First-principles data

Task: estimate the a learned potential, quasi-harmonic to first order, at constant pressure, without any electrons' part, on a structure that the potential relaxed and DFT didn't result for Li₁₃Cr₃Mn₂Si₁₀HF₁₀ (P4mm).
Answer: constant-pressure heat capacity at room temperature from a machine-learning potential 819 J/(mol K)

Q: What does a learned potential, quasi-harmonic to first order, at constant pressure, without any electrons' part, on a structure that the potential relaxed and DFT didn't give for Mg₃NbNi₈Ga₄ (Pm3̄m)?
A: The constant-pressure heat capacity at room temperature from a machine-learning potential is 381 J/(mol K).

Q: What does a learned potential, quasi-harmonic to first order, at constant pressure, without any electrons' part, on a structure that the potential relaxed and DFT didn't give for YPtSbO₆ (P312)?
A: The constant-pressure heat capacity at room temperature from a machine-learning potential is 162.9 J/(mol K).

Task: estimate the a learned potential, quasi-harmonic to first order, at constant pressure, without any electrons' part, on a structure that the potential relaxed and DFT didn't result for BiScO₄ (Cmmm).
Answer: constant-pressure heat capacity at room temperature from a machine-learning potential 114.6 J/(mol K)

Q: What does a learned potential, quasi-harmonic to first order, at constant pressure, on a structure that the potential relaxed and DFT didn't give for TaNi₂Te₂ (Pnma)?
A: The constant-pressure heat capacity at room temperature from a machine-learning potential is 119.0 J/(mol K).

Q: What does a learned potential, quasi-harmonic to first order, at constant pressure, without any electrons' part, on a structure that the potential relaxed and DFT didn't give for monoclinic K₂TeBr₆?
A: The constant-pressure heat capacity at room temperature from a machine-learning potential is 230.4 J/(mol K).

Task: estimate the a learned potential, quasi-harmonic to first order, at constant pressure, without any electrons' part, on a structure that the potential relaxed and DFT didn't result for La₃Se₄ (I4̄3d).
Answer: constant-pressure heat capacity at room temperature from a machine-learning potential 175.0 J/(mol K)

Task: estimate the a learned potential, quasi-harmonic to first order, at constant pressure, on a structure that the potential relaxed and DFT didn't result for Ca4MnTiO8 (P-1).
Answer: constant-pressure heat capacity at room temperature from a machine-learning potential 280 J/(mol K)

Task: estimate the a learned potential, quasi-harmonic to first order, at constant pressure, without any electrons' part, on a structure that the potential relaxed and DFT didn't result for Lu₂BiO₂ (I4/mmm).
Answer: constant-pressure heat capacity at room temperature from a machine-learning potential 107.5 J/(mol K)

Task: estimate the a learned potential, quasi-harmonic to first order, at constant pressure, without any electrons' part, on a structure that the potential relaxed and DFT didn't result for MgCu₄Cd₂ (R3̄).
Answer: constant-pressure heat capacity at room temperature from a machine-learning potential 172.9 J/(mol K)

Task: estimate the a learned potential, quasi-harmonic to first order, at constant pressure, without any electrons' part, on a structure that the potential relaxed and DFT didn't result for GaAl₂N₃ (Cmc2₁).
Answer: constant-pressure heat capacity at room temperature from a machine-learning potential 94.8 J/(mol K)

Task: estimate the a learned potential, quasi-harmonic to first order, at constant pressure, without any electrons' part, on a structure that the potential relaxed and DFT didn't result for Sc₅SiS₄ (I4/m).
Answer: constant-pressure heat capacity at room temperature from a machine-learning potential 226 J/(mol K)

Task: estimate the a learned potential, quasi-harmonic to first order, at constant pressure, on a structure that the potential relaxed and DFT didn't result for Pd₃Au₅ (P6̄m2).
Answer: constant-pressure heat capacity at room temperature from a machine-learning potential 199.2 J/(mol K)

Q: What does a learned potential, quasi-harmonic to first order, at constant pressure, on a structure that the potential relaxed and DFT didn't give for Rb₈OF₆ (Fm3̄m)?
A: The constant-pressure heat capacity at room temperature from a machine-learning potential is 372 J/(mol K).

Task: estimate the a learned potential, quasi-harmonic to first order, at constant pressure, without any electrons' part, on a structure that the potential relaxed and DFT didn't result for ilmenite-type MgGeO₃.
Answer: constant-pressure heat capacity at room temperature from a machine-learning potential 87.5 J/(mol K)

Q: What does a learned potential, quasi-harmonic to first order, at constant pressure, without any electrons' part, on a structure that the potential relaxed and DFT didn't give for Tc2ZnSi3 (Amm2)?
A: The constant-pressure heat capacity at room temperature from a machine-learning potential is 130.8 J/(mol K).